[r²SCAN] SrCa2Al2Ge2 (space group #71): EFG tensor eigenvalue Vzz for Sr = -4.54 ×10²¹ V/m², EFG asymmetry (Sr) = 0.21, Sr quadrupolar coupling constant CQ (absolute value) = 33.5 MHz, highest pure quadrupole resonance frequency of strontium = 5.56 MHz, EFG tensor eigenvalue Vzz for Ca = -0.65 ×10²¹ V/m², EFG asymmetry (Ca) = 0.18
[r²SCAN+rVV10] C15H18N4 (space group #2): electron DOS mass mde = 7.9 m₀, conduction-band effective DOS at 300 K = 5.5e+20 cm⁻³, energy separation to the next conduction band = 0.08 eV, hole effective mass = 6.1 m₀, valence-band density-of-states effective mass = 4.7 m₀, effective density of states at the valence band edge at 300 K = 2.6e+20 cm⁻³
[HSE06] Ni2Ag2Zn (space group I4/mmm) (remark: without LO-TO splitting): maximum zone-center phonon frequency (no LO-TO splitting) = 236 1/cm
[r²SCAN+rVV10] AgVO3·H2O (space group Pnma): average atomic basin volume of silver from Bader analysis = 21.7 Å³, average atomic basin volume of vanadium from Bader analysis = 7.0 Å³, average atomic basin volume of oxygen from Bader analysis = 15.2 Å³, average atomic basin volume of hydrogen from Bader analysis = 1.7 Å³
[r²SCAN+rVV10] RbTlInCl6 (space group #149): nearest-neighbour bond length d(In–Cl) = 2.53 Å, nearest-neighbour bond length d(Tl–Cl) = 2.83 Å, nearest-neighbour bond length d(Rb–Cl) = 3.23 Å
[r²SCAN+rVV10] ordered Ge0.75Si0.25Te (space group #31): ρ = 5.99 g cm⁻³, E_compound − E_competing phases = 110 meV/atom, cohesive energy per atom = 3.34 eV/atom
[r²SCAN+U] Zn2Fe3VO8 (space group #12): stiffness coefficient c46 = 16.1 GPa
[r²SCAN+DMFT at 600 K with a fixed double counting] Ti3H2Se3 (space group #189), double counting: fixed, bands: r2scan, kelvin: 600: spectral weight on magnetic ions normalised to the total at the poorer edge of the DMFT energy gap, assigned 0 if there is no gap or a broad band sets it = 0.00 %
[HSE06] IGZO (space group #10), pair made of an indium vacancy defect and tin at the indium position, an ordered alloy (remark: Sn_In–v_In(+2) can rearrange into a lower defect; the host may rearrange around Sn_In–v_In(+2); a lower state of Sn_In–v_In(+2) may be missing; the host may rearrange around v_In(0)): complex binding energy (Fermi energy at the valence band edge, positive means attraction) = 0.77 eV
[r²SCAN] Hf9N8Te8(10-11) slab (space group #166) (remark: perhaps lowered by a distortion): E_surf = 0.63 J m⁻²
[r²SCAN] LiBaHg2F8 (space group P-1): nearest-neighbour bond length d(Li–F) = 1.83 Å, nearest-neighbour bond length d(Hg–F) = 2.10 Å, nearest-neighbour bond length d(Ba–F) = 2.58 Å
[r²SCAN+rVV10] I4/mcm Mo2B(101) on top of P4/mbm Hf3Ge2(100): work of separation (WoS) = 4.33 J m⁻², shortest distance across the interface = 2.31 Å, work function difference (film minus the substrate) = 0.70 eV
[r²SCAN+rVV10] TlCa2BiCl8 (space group P2/m): ΔHf = -1.97 eV/atom
[HSE06] CdZn2SeTe2 (space group #156): lattice parameter a = 4.331 Å, c = 10.71 Å, ρ = 5.509 g cm⁻³, mean nearest-neighbor separation = 2.630 Å, shortest Se nearest-neighbour distance = 2.594 Å, maximum distance from Se to its first-shell neighbors = 2.649 Å
[r²SCAN] SrCdAsH (space group #186): ΔHf = -0.77 eV/atom
[r²SCAN shifted to the HSE06 gap] NaCuAl2Se4 (space group #121): theoretical blueshift of the absorption onset from the bandgap = 0.07 eV, absorption threshold for vertical transitions at α = 10 μm⁻¹ = 3.46 eV, direct contribution to the absorption coefficient at 589 nm = 0.00 per μm, limiting efficiency of a 0.5-micrometre-thick solar cell based on the direct absorption spectrum = 14.7 %
[r²SCAN] BaPt6B4 (space group #164): ΔHf = -0.50 eV/atom
[r²SCAN] CaRh2Ge2 (space group #129): ε′(633 nm) = -9.7, imaginary part of the dielectric constant at a wavelength of 633 nm = 13
[PBEsol with spin–orbit coupling] Pt7Sb (space group Fm-3m): superconducting gap parameter Δ = 0.068 meV, London penetration depth λL = 74 nm, coherence length = 490 nm, renormalized Sommerfeld coefficient γ0(1 + λep) = 31 mJ/(K² mol of formula units), spin-summed Fermi-level DOS = 1.13 per eV per atom, plasma frequency = 3.2 eV
[r²SCAN+SOC] molybdenum(001) slab (space group #223), 8.1 Å film (remark: doubtful): DOS near EF (about ±0.2 eV) = 0.835 states/eV per atom
[r²SCAN] CaCuO2 (space group #65): EFG tensor eigenvalue Vzz for Ca = -1.16 ×10²¹ V/m², EFG asymmetry (Ca) = 0.97, Ca quadrupolar coupling constant CQ (absolute value) = 1.15 MHz, highest pure quadrupole resonance frequency of calcium = 0.220 MHz, EFG tensor eigenvalue Vzz for Cu = 0.56 ×10²¹ V/m², EFG asymmetry (Cu) = 0.07
[r²SCAN+D4] M-type hexaferrite SrFe12O19: total magnetic moment per atom = 0.62 μB per atom; vs measured: saturation moment per atom = 0.631 μB (hexaferrite)
[r²SCAN with spin–orbit coupling] CaAs2 (space group #11), hole carriers (remark: The undoped crystal's own electrons and holes change the coefficient by 10 μV/K or more up to 10¹⁹ per cm³ at 300 K, up to 10¹⁹ at 600 K and up to 10²⁰ at 900 K, and the second set's often at heavier doping and lower temperature too. Those values, of which some even have their sign reversed, hang on the overlap, and on giving electrons and holes the same relaxation time. r2SCAN can close a real gap): Seebeck coefficient α for a doping density of 1e+20/cm³ at 600 K = 92 μV K⁻¹, Seebeck coefficient α for a doping density of 1e+21/cm³ at 600 K = 65 μV K⁻¹
[r²SCAN] amorphous Hf52La48 oxide (remark: a learned potential made the glass): low-frequency dielectric constant = 21.273